DFT results

Crystal, Symmetry, Case, Theory, Remark, Result
Sr5Ga5Bi, #187, "Pb substitutional on Bi, 1 in 4", r2SCAN+SOC, doubtful: it includes the strain energy of another functional's geometry, substitution energy 0.4 eV
In3PO4, P63, interstitial Cu, r2SCAN with HSE06 band edges, -, unpaired electrons (charge +1) 0.00; unpaired electrons (charge 0) 1
Mg3Cu2In, #123, +0.75% biaxial strain in the (001) plane, HSE06, doubtful: this method may have relaxed the cell to another structure than the given one, "energy relative to the unstrained cell 0.798 meV/atom; mean in-plane stress, positive in tension 0.858 GPa"
Cs2GaH3P4O14, #14, -, r2SCAN, -, energy of formation -2.2 eV per atom